wurtzite AlSb / PET-OMat-S (machine-learned potential) / unit-cell volume 120.9 Å³ / number of atoms in the cell 4
La$_{2}$ScMoO$_{6}$ (space group P2$_{1}$/c) / DFT-r2SCAN / unit-cell volume 265.4 Å³ / number of atoms in the cell 20 / volume per atom 13.27 Å³
Zr2ScN (space group P63/mmc) / DFT-r2SCAN / unit cell volume 147.8 Å³ / number of atoms in the cell 8
GaAl3As2Sb2 (space group P3m1) / HISS+SOC / conventional cell volume 205.6 Å³ / number of formula units Z 1
GeSi$_{2}$ (space group I4$_{1}$/amd) / GFN1-xTB (tight binding) / volume of the unit cell (12 atoms) 273.7 Å³
SrCaP$_{2}$Se$_{6}$ (space group R3) / r2SCAN+rVV10 / conventional cell volume (hexagonal axes, 30 atoms) 828.0 Å³
InTeI (space group Pmn2$_{1}$) / r2SCAN+rVV10 / cell volume V 234.8 Å³ / number of formula units Z 2
Sr$_{3}$Be$_{3}$Sb$_{2}$AsH$_{3}$ (space group R3) / HISS+SOC / cell volume (hexagonal axes) 649.2 Å³ / number of formula units Z 3
D022 ZrAl$_{3}$ / r2SCAN+rVV10 / volume of the unit cell 139.0 Å³ / number of formula units Z 2
ZrMo$_{7}$ (space group P4/mmm) / DFT-r2SCAN / cell volume (8 atoms) 130.2 Å³
EuGa$_{3}$ (space group Pm$\bar{3}$m) / DFT-r2SCAN / unit cell volume 81.08 Å³ / number of atoms in the cell 4
CuMg$_{30}$MnO$_{32}$ (space group P4/mmm) / r2SCAN+U / conventional cell volume 598.4 Å³ / number of formula units Z 1 / volume per atom 9.350 Å³
BiSCl (space group P63mc) / r2SCAN+rVV10 / conventional cell volume 168.0 Å³ / number of atoms in the cell 6
magnesite (MgCO3) (space group R-3c) / DFT-HSE06 / volume of the conventional unit cell (hexagonal axes) 280.2 Å³ / number of formula units Z 6 / volume per atom 9.340 Å³
Ti2GaN (space group P63/mmc) / DFT-PBEsol / cell volume V (Z = 2) 101.2 Å³
CuSb2 (space group Pnnm) / DFT-HSE06 / conventional cell volume 138.4 Å³ / number of atoms in the cell 6